Calculated properties

According to PBEsol, LiLa2AuO2Te2 (space group No. 115) has a volume per atom of 20.9 Å3/atom.